Calculated properties

Q: What does PET-MAD, harmonic, on a structure that the potential relaxed and DFT didn't give for ZrPdCa₂O₆ in P2₁/m?
A: The MLIP ratio of the top to the bottom of the first phonon gap (1 if gapless) is 1, the zero-point energy from a machine-learned potential is 65.2 meV per atom and the MLIP vibrational entropy S_vib at 298 K is 183 J/(mol K).

Q: What does DFT-r2SCAN give for SnPt₆Mg in P4/mmm?
A: The distance to the convex hull is 0.0 meV per atom, the cohesive energy is 5.40 eV atom⁻¹, the D(EF) is 0.74 per eV per atom, the bare electronic specific heat coefficient γ is 14.00 mJ/(mol K²), the mass density is 17.35 g/cm³ and the ΔEf with SOC is -0.481 eV atom⁻¹.

Task: estimate the PBEsol+DMFT result for Ni3Se4 in Fd-3m.
Answer: electronic specific-heat coefficient γ 15.106 mJ/(mol K²)

Q: What does DFT-r2SCAN give for Zn₅Mg₂ in Ibam?
A: The distance to the convex hull is 73 meV per atom, the cohesive energy is 1.61 eV atom⁻¹, the D(EF) is 0.25 per eV per atom, the bare electronic specific heat coefficient γ is 4.06 mJ/(mol K²) and the mass density is 5.51 g/cm³.

Q: What does r2SCAN+rVV10 give for La₅Se₅S₂ in C2/m?
A: The distance to the convex hull is 29 meV per atom, the cohesive energy is 5.77 eV atom⁻¹, the D(EF) is 0.16 per eV per atom, the bare electronic specific heat coefficient γ is 4.6 mJ/(mol K²) and the mass density is 5.52 g/cm³.

Task: estimate the DFT-r2SCAN result for Y4IrGa3 in Pmm2.
Answer: distance to the convex hull 36 meV per atom, cohesive energy 4.79 eV atom⁻¹, D(EF) 0.77 per eV per atom, bare electronic specific heat coefficient γ 14.48 mJ/(mol K²), mass density 6.77 g/cm³ and ΔEf with SOC -0.771 eV atom⁻¹

Task: estimate the r2SCAN+rVV10 result for amorphous Ga43Sn42Zn9Al6 oxide (remark: a learned potential made the glass).
Answer: vibrational contribution to the entropy at 300 K 2.31 k_B per atom and ZPE 70.4 meV per atom

Task: estimate the DFT-r2SCAN result for SrAu9Sn2 in R-3m.
Answer: distance to the convex hull 74 meV per atom, cohesive energy 3.47 eV atom⁻¹, D(EF) 0.32 per eV per atom, bare electronic specific heat coefficient γ 9.0 mJ/(mol K²), mass density 13.62 g/cm³ and ΔEf with SOC -0.211 eV atom⁻¹

Task: estimate the r2SCAN+rVV10, harmonic result for CuAg₄I₅ in P-1.
Answer: highest phonon frequency calculated with r2SCAN 145 cm⁻¹, r2SCAN phonon entropy Sph(298 K) 536 J/(mol K), frequency of the most unstable phonon mode from r2SCAN (negative, or 0 if all modes are stable) 0 cm⁻¹, r2SCAN rms vibrational amplitude of Ag per Cartesian direction at 0 K 0.0572 Å, centroid of the Ag-projected phonon DOS calculated with r2SCAN 71 cm⁻¹ and silver mean force constant ⟨F⟩ calculated with r2SCAN 41 N/m

Task: estimate the r2SCAN+U result for CrLaTeO₆ in P-31c.
Answer: V(300 K) 13.51 Å^3/atom, density ρ at T = 300 K 5.66 g/cm³, static bulk modulus B0 143 GPa, B(0 K) 140 GPa, B(300 K) 139 GPa and Cp(300 K) 167.4 J/(mol K)

Task: estimate the PET-OMAD-S (machine-learned potential) result for VYO₄ in P4/nbm.
Answer: frequency of the lowest Γ-point optical mode (negative values denote imaginary frequencies) 121.8 cm⁻¹, directionally averaged linear coefficient of thermal expansion (CTE) at 300 K 6.956 ppm/K, macroscopic Grüneisen parameter at 300 K 1.129, constant-pressure heat capacity at 300 K 113.16 J/(mol K) and entropy at 298.15 K 110.22 J/(mol K)
In experiments on VYO4 (I41/amd), the linear thermal expansion coefficient is 7.3 10⁻⁶/K. In experiments on VYO4 (zircon, I41/amd), the heat capacity is 115 J/(mol K) (298 K).

Q: What does PBEsol+DMFT give for Ru₃IrO₈ in R-3?
A: The electronic specific-heat coefficient γ is 20.11 mJ/(mol K²).

Task: estimate the DFT-r2SCAN result for IrRuLa₂P₂O₂ in P-4m2.
Answer: distance to the convex hull 0.0 meV per atom, cohesive energy 6.47 eV atom⁻¹, D(EF) 0.15 per eV per atom, bare electronic specific heat coefficient γ 2.80 mJ/(mol K²), mass density 7.94 g/cm³ and ΔEf with SOC -2.251 eV atom⁻¹

Q: What does DFT-r2SCAN give for ZnHfGe₂ in P4/nmm?
A: The distance to the convex hull is 6 meV per atom, the cohesive energy is 4.25 eV atom⁻¹, the D(EF) is 0.15 per eV per atom, the bare electronic specific heat coefficient γ is 1.44 mJ/(mol K²), the mass density is 9.56 g/cm³ and the ΔEf with SOC is -0.352 eV atom⁻¹.

Q: What does DFT-r2SCAN give for PtY₂Si in P2₁/m?
A: The distance to the convex hull is 0.0 meV per atom, the cohesive energy is 5.77 eV atom⁻¹, the D(EF) is 0.26 per eV per atom, the bare electronic specific heat coefficient γ is 2.40 mJ/(mol K²), the mass density is 7.40 g/cm³ and the ΔEf with SOC is -1.117 eV atom⁻¹.

Q: What does DFT-r2SCAN give for Al₂NbZr in P4/mmm?
A: The distance to the convex hull is 103 meV per atom, the cohesive energy is 5.22 eV atom⁻¹, the D(EF) is 0.50 per eV per atom, the bare electronic specific heat coefficient γ is 4.72 mJ/(mol K²) and the mass density is 5.52 g/cm³.